When Au2O3 (Fdd2, orthorhombic) is calculated with r2SCAN, static, by perturbation theory, the static-limit second-order nonlinear coefficient d for identical polarisations at the optimum orientation is 12.78 pm/V and the zero-frequency second-order non-linear optical coefficient d of the powder is 7.07 pm/V.